- MgCaBr4 (P2/m): r2SCAN+rVV10 formation energy -1.99 eV per atom
- Ta2LaLi2O7 (I4/mmm), (001) surface plane: DFT-r2SCAN work function 1.11 eV
- Cu2Au5Hg (I4/mmm): MACE-MPA-0 (machine-learned potential) elastic Debye temperature 157.0 K
- AgScSe2 (P-3m1): DFT-r2SCAN electron mass (in the ab plane) 0.56 m_e, electron mass (along c) 1.0 m_e
- Ta4AlC3(0001)/cubic hafnium oxide (111) Schottky contact: r2SCAN+rVV10 with HSE06 band edges (remark: this method failed a lab check: a barrier's change between two metals on one substrate) electron barrier 1.03 eV, hole barrier 4.40 eV
- TiLaF6 (Immm): r2SCAN+U electron density of states mass 5.2 m_e, effective density of conduction states at 300 K 3e+20 per cm³, distance to the next conduction band of its spin 0.00 eV, distance to the conduction bottom of the other spin 0.61 eV, hole mass 18 m_e, hole density of states mass 9.1 m_e
- SnBeAsP (I212121), chromium on the tin site (Cr_Sn), in the growth limit that most favours this defect: r2SCAN with HSE06 band edges (remark: further charges may be stable) formation energy with Fermi level in mid gap 1.37 eV
- OsCo2Cr (Cmcm): DFT-r2SCAN colour CIELAB (L*) 86, colour CIELAB (a*) 0.00, colour CIELAB (b*) 1, colour CIELAB (C*) 1
- FeNbP2 (Pnma): DFT-r2SCAN states at the Fermi level per eV per atom of its element (Nb 4d) 0.57, states at the Fermi level per eV per atom of its element (Fe 3d) 0.89, states at the Fermi level per eV per atom of its element (P 3p) 0.11
- Na3VSi4O11·H2O (P-1): r2SCAN+U energy above hull 4 meV/atom, density 2.72 g/cm³
- AlGaP2 (I-42d), cobalt on the gallium site (Co_Ga), in the growth limit that most favours this defect: r2SCAN with HSE06 band edges formation energy with Fermi level at valence band top (charge +2) 1.92 eV, formation energy with Fermi level at valence band top (charge +1) 1.76 eV, formation energy with Fermi level at valence band top (charge 0) 1.94 eV, formation energy with Fermi level at valence band top (charge -1) 2.57 eV, formation energy with Fermi level at valence band top (charge -2) 4.95 eV
- NbMoCo6 (Pmm2): DFT-r2SCAN mean Bader charge (Nb) 1.13 e, mean Bader charge (Mo) 0.55 e, mean Bader charge (Co) -0.28 e
- Pd6Ag2P (Fm-3m): DFT-r2SCAN shear modulus 27 GPa, Young's modulus 78 GPa
- chalcopyrite CdSnP2 (I-42d), Cd on Sn's site, in the growth that favours it most: r2SCAN+rVV10 with HSE06 band edges formation energy with Fermi level at valence band top (charge +2) 2.74 eV, formation energy with Fermi level at valence band top (charge +1) 2.27 eV, formation energy with Fermi level at valence band top (charge 0) 2.05 eV, formation energy with Fermi level at valence band top (charge -1) 2.12 eV, formation energy with Fermi level at valence band top (charge -2) 2.51 eV
- SrCaRu2O8 (P-3m1): DFT-r2SCAN elastic constant (C11) 77.8 GPa, elastic constant (C12) 54.1 GPa, elastic constant (C13) 39.2 GPa, elastic constant (C33) 78.3 GPa, elastic constant (C44) 10.9 GPa, elastic constant (C14) 6.0 GPa
- Nb2Ru5SnB2 (P4/mbm): DFT-r2SCAN electrons per atom (filled shells, Sn 5p) 2.6, band centre from the Fermi level (filled shells, Sn 5p) -4.23 eV, electrons per atom (filled shells, B 2p) 2.4, band centre from the Fermi level (filled shells, B 2p) -4.46 eV